According to r²SCAN, Pd₈InSn₂ intermetallic in C2/m has a unit cell volume of 360.7 Å³ and a number of formula units Z of 2.

At the GGA-PBEsol level, GaAlInB₂N₅ in Cm shows a unit cell volume of 187.7 Å³ and a number of atoms in the cell of 20.

According to PET-MAD-S 1.6 (machine-learned potential), Cd2AgZn in P4mm (remark: doubtful: it relaxed to a cell whose proportions differ from the given one's by over 8%) has a unit cell volume of 73.43 Å³ and a number of atoms in the cell of 4.

At the vdW-DF level, ordered In₀.₅Ga₀.₅S₀.₅Se₀.₅ in P6₃mc shows a unit cell volume (8 atoms) of 231.1 Å³.

At the GGA-PBEsol level, ZnCd4Se2Te3 in Cm shows a unit cell volume of 606.5 Å³ and a number of formula units Z of 2.

According to SevenNet-0 (machine-learned potential), Mg₃Sc₄Al intermetallic in P4/mmm has a unit cell volume of 179.5 Å³ and a number of formula units Z of 1.

According to GGA-PBE, sodium calcium lanthanum selenide (Na₃CaLaSe₄) in P4̄3m has a unit cell volume (Z = 1) of 299.9 Å³.

According to HSE, Hg₂GeS₄ in I4̄2m has a unit cell volume of 359.5 Å³ and a number of atoms in the cell of 14.

At the GGA-PBEsol level, GeSiN₂O in Cm shows a unit cell volume (10 atoms) of 129.1 Å³.

According to rev-vdW-DF2, lead platinum iodide (Pb₇PtI₁₆) in P1̄ has a unit cell volume of 998.9 Å³ and a number of atoms in the cell of 24.

According to PET-MAD-S 1.6 (machine-learned potential), cubic tantalum(IV) carbide has a unit cell volume of 88.76 Å³ and a number of atoms in the cell of 8.

At the r2SCAN+rVV10 level, bismuth manganese rhodium selenide (BiMnRhSe₄) in Pnma shows a unit cell volume (Z = 4) of 615.2 Å³.

According to HSE, ZnIn₃SbTe₄ in P1 has a unit cell volume (Z = 1) of 313.8 Å³.

At the r²SCAN level, Gd2ZnSb4 in P-4m2 shows a unit cell volume of 186.9 Å³, a number of atoms in the cell of 7 and a volume per atom of 26.70 Å³.

According to GGA-PBEsol, cadmium beryllium telluride (Cd₃Be₅Te₈) in R3m has a unit cell volume (hexagonal axes, Z = 3) of 1265 Å³ and a volume per atom of 26.36 Å³.

According to r²SCAN, magnesium fluosilicate in R3̄ has a unit cell volume (hexagonal axes) of 268.8 Å³, a number of atoms in the cell of 24 and a volume per atom of 11.20 Å³.

At the GGA-PBEsol level, VRuO3 in R3c shows a unit cell volume (hexagonal axes, 30 atoms) of 290.5 Å³.

According to GGA-PBEsol, Ba2SnTiO6 in P4/mmm has a unit cell volume (Z = 1) of 134.2 Å³ and a volume per atom of 13.42 Å³.

According to PET-OMAD-S+D3(BJ) (machine-learned potential), Al₄Te₂SeS in P3m1 has a unit cell volume of 202.6 Å³ and a number of formula units Z of 1.

At the r²SCAN level, ullmannite-type BiIrSe shows a unit cell volume (Z = 4) of 255.5 Å³.

At the GGA-PBEsol level, lanthanum yttrium sulfide in P2₁/m shows a unit cell volume (10 atoms) of 242.2 Å³.

According to HSE03, LaCu₄In intermetallic in Cmmm has a unit cell volume of 216.0 Å³ and a number of formula units Z of 2.

At the MACE-MPA-0+D3(BJ) (machine-learned potential) level, Sc₂GeSiO₇ in Cm shows a unit cell volume (22 atoms) of 266.8 Å³.

At the LDA level, NbW intermetallic in Cmme shows a unit cell volume (Z = 4) of 128.7 Å³.